Computed values

Q: What does r2SCAN+U give for Ga2CrSbO8 in Cmmm?
A: The Sb 5s orbital occupancy per atom is 0.7, the occupied Sb 5s band centre relative to the VBM is -8.36 eV, the Sb 5p orbital occupancy per atom is 1.0, the occupied Sb 5p band centre relative to the VBM is -5.08 eV, the O 2p orbital occupancy per atom is 4.9 and the occupied O 2p band centre relative to the VBM is -2.96 eV.

Task: estimate the r2SCAN result for HfZr₂SnC₄ in P3m1 (remark: without LO-TO splitting).
Answer: highest phonon wavenumber at q = 0 (without LO–TO splitting) 678 cm^-1

Task: estimate the r2SCAN+rVV10 shifted to the HSE06 gap result for Li₂Tl₂GeTe₄ in Fmm2.
Answer: n(0) 3.18, electronic dielectric constant 10.1, RI at 589 nm 3.99, Δn(λ → ∞) 0.063, birefringence Δn at 589 nm 0.215 and E_onset (direct absorption, α = 1/μm) 1.49 eV

Task: estimate the r2SCAN+rVV10 result for LiTlTcCl₆ in P3̄1c.
Answer: occupied Cl 3p band centre relative to the VBM -2.33 eV

Task: estimate the r2SCAN+rVV10 result for Ba₂SiTe₄ in P2₁/m.
Answer: ω_max 371 cm^-1, highest zone-center longitudinal optical phonon frequency 371 cm^-1, average phonon wavenumber 116 cm^-1, Debye temperature θD from the average phonon frequency 223 K, largest frequency gap in the phonon band structure 183 cm^-1 and zero-point vibrational energy 21.6 meV atom⁻¹

Task: estimate the r2SCAN+rVV10 result for Sn₆SbTe₃S₂ in C2/m.
Answer: DOS at the Fermi level (SOC included) 0.33 per eV per atom

Q: What does PBEsol+DMFT at 600 K with a fixed double counting, paramagnetic give for Zr₆Rh₇Al₁₆ in Fm3̄m?
A: The band gap of the paramagnetic state from DMFT is 0.0 eV, the m*/m_DFT from DMFT is 1.02, the DMFT Sommerfeld coefficient Cel/T per formula unit is 52.9 mJ/(mol K²), the largest instantaneous local magnetic moment along one axis from DMFT is 1.14 Bohr magnetons and the maximum single-axis long-lived local moment of the paramagnetic phase from DMFT is 0.00 Bohr magnetons.

Q: What does r2SCAN give for La₃AuSnS₇ in P6₃?
A: The hull distance is 0.0 meV atom⁻¹, the energy of cohesion is 5.01 eV per atom, the ρ is 5.51 g/cm3 and the spin-orbit-corrected formation energy per atom is -1.744 eV per atom.

Q: What does PBEsol give for Nb6Mg3Ag in Amm2 (on the lattice of Nb6AgHg3)?
A: The bulk modulus K is 104 GPa.

Q: What does r2SCAN+D3(BJ) give for Sr₂CdO₂Br₂ in C2/m?
A: The min. optical phonon freq. at Γ (imag. as negative) is 65.87 cm^-1, the average high-frequency dielectric constant is 3.600 and the n∞ (orientational average) is 1.897.

Q: What does r2SCAN+SOC give for electron carriers in CuIn₂PS₂ in I4̄m2 (remark: The undoped crystal's own electrons and holes change the coefficient by 10 μV/K or more up to 10¹⁸ per cm³ at 600 K and up to 10¹⁹ at 900 K, and the second set's often at heavier doping and lower temperature too. Those values hang on the gap, and on giving electrons and holes the same relaxation time. r2SCAN usually makes a gap too narrow. HSE06 gives these bands a gap of 0.97 eV)?
A: The absolute Seebeck coefficient S(T = 600 K) at doping level N = 1e+18 cm⁻³ is -160 uV/K, the absolute Seebeck coefficient S(T = 600 K) at doping level N = 1e+19 cm⁻³ is -120 uV/K and the absolute Seebeck coefficient S(T = 600 K) at doping level N = 1e+20 cm⁻³ is -49 uV/K.

Q: What does r2SCAN with HSE06 band edges give for a Ti substitutional on Al (TiAl) in YAG (Y₃Al₅O₁₂) (site 16a at 0 0 0, in the growth that favours it most)?
A: The defect formation energy of the +1 charge state for EF at the valence band edge is -4.05 eV and the defect formation energy of the -1 charge state for EF at the valence band edge is 6.51 eV.

Task: estimate the r2SCAN result for Ag₂PdF₇ in C2/c.
Answer: calculated bandgap energy 0.52 eV

Task: estimate the HSE06+SOC result for electron carriers in Na₂Al(OH)₄Cl in P4/nmm.
Answer: highest power factor normalised by the relaxation time at 300 K 2.8 ×10¹⁰ W/(m K² s), highest power factor normalised by the relaxation time at 600 K 7.9 ×10¹⁰ W/(m K² s) and highest power factor normalised by the relaxation time at 900 K 14 ×10¹⁰ W/(m K² s)

Q: What does PBEsol give for SrBiFeNbO6 in R3 (-2.25% biaxial strain in the (0001) plane)?
A: The magnetization M is 0.40 μ_B/atom.

Q: What does SevenNet-0 (machine-learned potential) give for SrCuBi in P4/nmm (remark: without LO-TO splitting)?
A: The highest phonon wavenumber at q = 0 (without LO–TO splitting) is 125 cm^-1.